DFT results

SrYMg₄Pt₂ in Pm, no. 6; r²SCAN; conventional cell volume (Z = 1): 184.3 Å³; volume per atom: 23.03 Å³
Bi₄TeS₂ in R3m, no. 160; r²SCAN; conventional cell volume (hexagonal axes): 663.2 Å³; number of formula units Z: 3; volume per atom: 31.58 Å³
Mn₂GaB₆ in R3̄m, no. 166; r²SCAN; conventional cell volume (hexagonal axes, 27 atoms): 236.9 Å³
ordered InSe₀.₅S₀.₅ in Pmn2₁, no. 31; GGA-PBEsol (remark: doubtful: it relaxed to a cell whose proportions differ from the given one's by over 8%); conventional cell volume: 194.8 Å³; number of atoms in the cell: 8
LaP3O9 in C2221; r²SCAN; conventional cell volume (52 atoms): 729.0 Å³; volume per atom: 14.02 Å³
Ti7AlO12 in P1; SevenNet-0 (machine-learned potential); conventional cell volume (20 atoms): 202.6 Å³
MnCo₂Ge in Fm3̄m, no. 225; HISS (remark: doubtful); conventional cell volume (Z = 4): 218.9 Å³; volume per atom: 13.68 Å³
orange HgI₂ in P4₂/nmc, no. 137; r2SCAN+rVV10; conventional cell volume: 966.0 Å³; number of formula units Z: 8
La₂Ge₂S in R3̄m, no. 166; GGA-PBEsol; conventional cell volume (hexagonal axes, Z = 3): 356.9 Å³; volume per atom: 23.80 Å³
ordered Hg₀.₅Zn₀.₅S in I4̄2d, no. 122; PET-OMAD-S (machine-learned potential); conventional cell volume: 351.7 Å³; number of atoms in the cell: 16
WCl₄ in C2/m, no. 12; SCAN+rVV10; conventional cell volume: 458.2 Å³; number of formula units Z: 4; volume per atom: 22.91 Å³
Ga₂Al₃O₈ in C2/m, no. 12; GGA-PBEsol; conventional cell volume: 254.3 Å³; number of atoms in the cell: 26
Ga2AlN2Sb in P3m1; GGA-PBEsol; conventional cell volume (12 atoms): 188.3 Å³; volume per atom: 15.69 Å³
MnFePt in Fmm2, no. 42; PET-OMat-S (machine-learned potential); conventional cell volume (Z = 4): 169.9 Å³; volume per atom: 14.16 Å³
pyrite-type PtP₂ in Pa3̄, no. 205; GGA-PBE; conventional cell volume (Z = 4): 190.0 Å³
La₂RuN₃ in Immm, no. 71; GGA-PBEsol; conventional cell volume (12 atoms): 179.2 Å³; volume per atom: 14.93 Å³
ScAgBe4 in P-6m2; r²SCAN; conventional cell volume: 74.10 Å³; number of atoms in the cell: 6; volume per atom: 12.35 Å³
Ga₃Al₅PAs₇ in Pm, no. 6; r²SCAN; conventional cell volume: 360.2 Å³; number of atoms in the cell: 16
Hg₃SnSeTe₃ in P4/mmm, no. 123; HSEsol; conventional cell volume: 214.2 Å³; number of atoms in the cell: 8
perovskite KMgF3 in Pm-3m; PET-OMAD-S (machine-learned potential); conventional cell volume (Z = 1): 63.59 Å³
C11H14CuN4O7 in P-1; r2SCAN+rVV10; conventional cell volume: 651.2 Å³; number of atoms in the cell: 74; volume per atom: 8.800 Å³
CaAu₄Sb₂ in R3̄m, no. 166; PET-OMAD-S (machine-learned potential); conventional cell volume (hexagonal axes, Z = 3): 448.1 Å³; volume per atom: 21.34 Å³
1T-TiSe₂ in P3̄m1, no. 164; r2SCAN+rVV10; conventional cell volume (Z = 1): 66.23 Å³
Na₂HOBr in P2₁/m, no. 11; HSE; conventional cell volume (10 atoms): 170.1 Å³; volume per atom: 17.01 Å³